Nb₁₂Sn₃Sb [No. 202] / r2SCAN / magnetic moment 0.72 μB per formula unit
BaGdFe4O7 [I-4] / TASK (remark: another spin order may be lower) / total spin moment 24.00 μB per formula unit
Hf₆OsSb₂ [No. 189] / PBEsol / magnetic moment 0.00 μB/formula unit
Mn₂TiSe₄ [No. 8] / HISS (remark: other calculations of this phase find no net moment) / net magnetic moment 10.00 μB/formula unit
CaPdIrO₆ [No. 163] / r2SCAN / magnetic moment 0.00 μB per formula unit
Zn8Sc6Ti6N9 [P-3] / r2SCAN / magnetic moment 1.95 μB/formula unit
Fe₃Ge₂ [No. 187] / LDA / net moment 4.50 μB/formula unit
NaTlPuCl₆ [No. 163] / r²SCAN+U / total spin moment 4.00 μB per formula unit
Hf₂Se₅ [No. 166] / r²SCAN+rVV10 / M_tot per f.u. 0.00 Bohr magnetons
Cr₂Be [No. 140] / r2SCAN / total magnetic moment 0.00 μB/formula unit
NaSr₂CeS₄ [No. 10] / r²SCAN+rVV10 / total spin moment 0.00 μB/formula unit
Ag3Co3Sn2 [Pm] / PBEsol (remark: another spin order may be lower) / net moment 3.27 μB/formula unit
EuS [No. 225] / PW91 / net magnetic moment 6.92 μB/formula unit
NaAlVO₄ [No. 82] / TM (remark: another spin order may be lower) / magnetic moment per formula unit 1.00 μB
LiPdF₃ [No. 161] / HSE06 / magnetic moment per formula unit 0.00 μB
Ba₂ZrPoO₆ [No. 225] / r2SCAN / magnetic moment 0.00 μB/formula unit